Computed values

formula	symmetry	functional	result
Ba3Mg2Ag7	R-3m, rhombohedral	r²SCAN	electrons per atom (filled shells, Ba 5p) 6.0; band centre from the Fermi level (filled shells, Ba 5p) -14.29 eV; electrons per atom (filled shells, Ag 4d) 9.9; band centre from the Fermi level (filled shells, Ag 4d) -4.91 eV
SrCuTeO5	C2/c, monoclinic	r²SCAN+U	electrons per atom (filled shells, O 2p) 5.1; band centre from the valence band top (filled shells, O 2p) -2.42 eV
Pu(OH)2Cl	P21/m, monoclinic	r²SCAN+U	electrons per atom (filled shells, Pu 6d) 1.2; band centre from the valence band top (filled shells, Pu 6d) -4.81 eV; electrons per atom (filled shells, Pu 5f) 5.2; band centre from the valence band top (filled shells, Pu 5f) -0.68 eV; electrons per atom (filled shells, O 2p) 4.9; band centre from the valence band top (filled shells, O 2p) -4.76 eV
Sr5Mg4Zn	P4/mmm, tetragonal	r²SCAN	electrons per atom (filled shells, Zn 3d) 10; band centre from the Fermi level (filled shells, Zn 3d) -7.11 eV
Rb2Na2BaBi2	R-3m, rhombohedral	r²SCAN+rVV10	electrons per atom (filled shells, Rb 4p) 6.0; band centre from the valence band top (filled shells, Rb 4p) -12.47 eV; electrons per atom (filled shells, Ba 5p) 6.0; band centre from the valence band top (filled shells, Ba 5p) -13.84 eV; electrons per atom (filled shells, Bi 6s) 1.8; band centre from the valence band top (filled shells, Bi 6s) -9.39 eV
Mg2Pd9Sn	P4/mmm, tetragonal	r²SCAN	electrons per atom (filled shells, Pd 4d) 9.4; band centre from the Fermi level (filled shells, Pd 4d) -2.58 eV; electrons per atom (filled shells, Sn 5s) 1.4; band centre from the Fermi level (filled shells, Sn 5s) -7.48 eV; electrons per atom (filled shells, Sn 5p) 2.4; band centre from the Fermi level (filled shells, Sn 5p) -4.26 eV
MgIn3Ga2	C2/m, monoclinic	r²SCAN	electrons per atom (filled shells, Ga 4p) 2.3; band centre from the Fermi level (filled shells, Ga 4p) -3.59 eV
Sc6Ga2ON	Fm-3m, cubic	r²SCAN	electrons per atom (filled shells, Sc 3d) 1.8; band centre from the Fermi level (filled shells, Sc 3d) -2.33 eV; electrons per atom (filled shells, Ga 4s) 1.2; band centre from the Fermi level (filled shells, Ga 4s) -6.88 eV; electrons per atom (filled shells, Ga 4p) 2.8; band centre from the Fermi level (filled shells, Ga 4p) -2.24 eV
LiYOTe	P4/nmm, tetragonal	r²SCAN	electrons per atom (filled shells, Te 5p) 5.0; band centre from the valence band top (filled shells, Te 5p) -1.89 eV
CsGdZnO3	Cmcm, orthorhombic	r²SCAN	electrons per atom (filled shells, Cs 5p) 5.9; band centre from the valence band top (filled shells, Cs 5p) -7.52 eV; electrons per atom (filled shells, Gd 5d) 1.3; band centre from the valence band top (filled shells, Gd 5d) -2.45 eV; electrons per atom (filled shells, Gd 4f) 7.1; band centre from the valence band top (filled shells, Gd 4f) -2.26 eV
La3Fe2Si7	Cmmm, orthorhombic	r²SCAN	electrons per atom (filled shells, La 5d) 2.5; band centre from the Fermi level (filled shells, La 5d) -2.96 eV; electrons per atom (filled shells, La 4f) 0.2; band centre from the Fermi level (filled shells, La 4f) -1.77 eV; electrons per atom (filled shells, Fe 3d) 7.0; band centre from the Fermi level (filled shells, Fe 3d) -2.13 eV
KNa2P	Pmmn, orthorhombic	r²SCAN+rVV10	electrons per atom (filled shells, K 3p) 6.0; band centre from the valence band top (filled shells, K 3p) -14.50 eV; electrons per atom (filled shells, P 3p) 4.7; band centre from the valence band top (filled shells, P 3p) -0.64 eV
C13H18N2OS	Cc, monoclinic	r²SCAN+rVV10	electrons per atom (filled shells, N 2p) 3.4; band centre from the valence band top (filled shells, N 2p) -5.74 eV; electrons per atom (filled shells, S 3p) 4.4; band centre from the valence band top (filled shells, S 3p) -1.50 eV
TlInW2O8	C2/c, monoclinic	r²SCAN	electrons per atom (filled shells, Tl 6s) 1.9; band centre from the valence band top (filled shells, Tl 6s) -2.06 eV; electrons per atom (filled shells, Tl 6p) 0.5; band centre from the valence band top (filled shells, Tl 6p) -3.44 eV; electrons per atom (filled shells, In 5s) 0.5; band centre from the valence band top (filled shells, In 5s) -6.02 eV
Y2NbRh5Zn2	P4/mbm, tetragonal	r²SCAN	electrons per atom (filled shells, Y 4d) 2.1; band centre from the Fermi level (filled shells, Y 4d) -2.65 eV; electrons per atom (filled shells, Nb 4d) 4.0; band centre from the Fermi level (filled shells, Nb 4d) -2.91 eV; electrons per atom (filled shells, Rh 4d) 8.5; band centre from the Fermi level (filled shells, Rh 4d) -2.51 eV
Mo3PdPtN	P213, cubic	r²SCAN	electrons per atom (filled shells, Mo 4d) 5.0; band centre from the Fermi level (filled shells, Mo 4d) -3.01 eV; electrons per atom (filled shells, Pd 4d) 9.1; band centre from the Fermi level (filled shells, Pd 4d) -3.90 eV; electrons per atom (filled shells, Pt 5d) 8.8; band centre from the Fermi level (filled shells, Pt 5d) -4.09 eV